DFT results

r²SCAN+U run on ScFeLi₂O₄ in Imma finished: unit cell volume (32 atoms) = 308.8 Å³, volume per atom = 9.650 Å³
TPSS run on AlGa₂As₂Sb in P3m1 finished: unit cell volume (Z = 1) = 151.6 Å³, volume per atom = 25.27 Å³
HSE12 run on HfRh2Ga in I4/mmm finished: unit cell volume = 121.9 Å³, number of atoms in the cell = 8
PBE run on In3P2As in I-4m2 finished: unit cell volume (Z = 2) = 329.0 Å³
r2SCAN run on AlMg in P4/mmm finished: unit cell volume (2 atoms) = 37.52 Å³
r2SCAN run on HfZr7 in P-6m2 finished: unit cell volume (8 atoms) = 186.7 Å³
r2SCAN run on Mo₄TaSb₄ in I4/m finished: unit cell volume (Z = 2) = 360.0 Å³, volume per atom = 20.00 Å³
r²SCAN+rVV10 run on CsBi2BS5 in P21/m finished: unit cell volume = 457.6 Å³, number of formula units Z = 2
r2SCAN run on MoW₂SiC₄ in P3m1 finished: unit cell volume = 96.96 Å³, number of atoms in the cell = 8
PBEsol run on Zn₂CdTeSe₂ in Cm finished: unit cell volume (12 atoms) = 311.4 Å³
r2SCAN run on Be₂ZnO₃ in Cc finished: unit cell volume = 197.8 Å³, number of atoms in the cell = 24
PET-OMAD-S (machine-learned potential) run on MoGeSi in I4mm finished: unit cell volume (Z = 2) = 84.18 Å³
r²SCAN+rVV10 run on SnSrS₂ in P3₁ finished: unit cell volume (Z = 6) = 638.2 Å³
mBEEF run on MoSi2-type Au2Al in I4/mmm finished: unit cell volume (6 atoms) = 95.32 Å³
PBEsol run on Co₆Ti₂ScLu₃ in Cm finished: unit cell volume (24 atoms) = 357.3 Å³
HSE06 run on Si₁₄B₄C₁₇ in R3m finished: unit cell volume (hexagonal axes) = 1051 Å³, number of formula units Z = 3, volume per atom = 10.01 Å³
SevenNet-l3i5 (machine-learned potential) run on BeMg3O4 in P3m1 finished: unit cell volume (Z = 1) = 87.93 Å³, volume per atom = 10.99 Å³
GFN1-xTB (tight binding) run on NbSe2 in P63mc finished: unit cell volume (6 atoms) = 104.1 Å³
r2SCAN run on BeSeO₄ in I4̄ finished: unit cell volume (12 atoms) = 154.4 Å³, volume per atom = 12.86 Å³
PET-OMat-S (machine-learned potential) run on SnV₆Sb in Pm3̄ finished: unit cell volume (8 atoms) = 121.2 Å³
PET-MAD-S 1.6 (machine-learned potential) run on Cd₇S₄Te₃ in Imm2 finished: unit cell volume (28 atoms) = 818.8 Å³
PBEsol run on B-Nb₂O₅ finished: unit cell volume = 336.0 Å³, number of atoms in the cell = 28, volume per atom = 12.00 Å³
PBEsol+D3 run on Cd3Hg2Te5 in R3m finished: unit cell volume (hexagonal axes, 30 atoms) = 1007 Å³
PBE run on ZrAg₂BaTe₄ in Cmm2 finished: unit cell volume (Z = 2) = 568.5 Å³
r2SCAN run on Li₄BaAs₂ in R3̄m finished: unit cell volume (hexagonal axes, Z = 3) = 434.3 Å³, volume per atom = 20.68 Å³
r²SCAN+rVV10 run on Ga₂Pt₂Te₅ in P3m1 finished: unit cell volume = 1884 Å³, number of formula units Z = 8
PET-OMat-S (machine-learned potential) run on PtCo₂Fe in P6̄m2 finished: unit cell volume (4 atoms) = 50.17 Å³
HSE06 run on Ga₇Ag₁₆LuB₈Se₃₂ in I4̄ finished: unit cell volume (128 atoms) = 2862 Å³
PBEsol run on tetragonal Mo5Si3 in I4/mcm finished: unit cell volume (Z = 4) = 449.3 Å³
r2SCAN run on WNbNaO₆ in P4̄2₁m finished: unit cell volume (Z = 2) = 223.9 Å³
r2SCAN run on Be₄W₅B₂ in I4/mmm finished: unit cell volume = 247.9 Å³, number of formula units Z = 2
r²SCAN+SOC run on Y₂Ge₃ in Immm finished: unit cell volume (Z = 2) = 217.9 Å³